According to r2SCAN, PtSi2 (Pnnm, #58) has a net magnetic moment of 0.00 μB per formula unit.